Li2 Mg1 O4 Si1 in I-42m by r2SCAN meta-GGA -> density 2.69 g/cm^3, atomization energy per atom 5.39 eV per atom